Simulation summary

Pd2CuAu3In3 (P-62m, no. 189)
functional: r2SCAN meta-GGA
remark: metallic, and in good metals electrons carry most of the heat
bulk-to-shear modulus ratio: 7.64
longitudinal acoustic velocity: 3.37 km/s
transverse speed of sound: 1.12 km/s
average sound velocity: 1.28 km/s
Debye temperature: 147 K
minimum phonon thermal conductivity: 0.47 W/m-K

NaGdTiO4 (Pbcm, no. 57)
functional: r2SCAN meta-GGA
bulk-to-shear modulus ratio: 2.22
longitudinal acoustic velocity: 5.87 km/s
transverse speed of sound: 3.11 km/s
average sound velocity: 3.48 km/s
Debye temperature: 445 K
minimum phonon thermal conductivity: 1.2 W/m-K

Sr2Co(OH)6 (P21/c, no. 14)
functional: r2SCAN+U
bulk-to-shear modulus ratio: 1.85
longitudinal acoustic velocity: 5.08 km/s
transverse speed of sound: 2.85 km/s
average sound velocity: 3.17 km/s
Debye temperature: 445 K
minimum phonon thermal conductivity: 1.3 W/m-K

Ti2CrSi6 (C222, no. 21)
functional: r2SCAN meta-GGA
remark: metallic, and in good metals electrons carry most of the heat
bulk-to-shear modulus ratio: 1.19
longitudinal acoustic velocity: 8.92 km/s
transverse speed of sound: 5.62 km/s
average sound velocity: 6.18 km/s
Debye temperature: 779 K
minimum phonon thermal conductivity: 2.0 W/m-K

FeNi5Pd2 (I4/mmm, no. 139)
functional: r2SCAN meta-GGA
remark: metallic, and in good metals electrons carry most of the heat
bulk-to-shear modulus ratio: 2.31
longitudinal acoustic velocity: 5.71 km/s
transverse speed of sound: 2.99 km/s
average sound velocity: 3.35 km/s
Debye temperature: 437 K
minimum phonon thermal conductivity: 1.3 W/m-K

CoNi4Zn5 (P4/mmm)
functional: r2SCAN meta-GGA
remark: metallic, and in good metals electrons carry most of the heat
bulk-to-shear modulus ratio: 2.36
longitudinal acoustic velocity: 5.39 km/s
transverse speed of sound: 2.80 km/s
average sound velocity: 3.13 km/s
Debye temperature: 411 K
minimum phonon thermal conductivity: 1.2 W/m-K

Ag3AuIn3O8 (P-1, no. 2)
functional: r2SCAN meta-GGA
bulk-to-shear modulus ratio: 3.88
longitudinal acoustic velocity: 4.27 km/s
transverse speed of sound: 1.87 km/s
average sound velocity: 2.11 km/s
Debye temperature: 252 K
minimum phonon thermal conductivity: 0.71 W/m-K

LaY3Mo4O14 (P-1, no. 2)
functional: r2SCAN+U
bulk-to-shear modulus ratio: 2.11
longitudinal acoustic velocity: 7.21 km/s
transverse speed of sound: 3.89 km/s
average sound velocity: 4.34 km/s
Debye temperature: 553 K
minimum phonon thermal conductivity: 1.5 W/m-K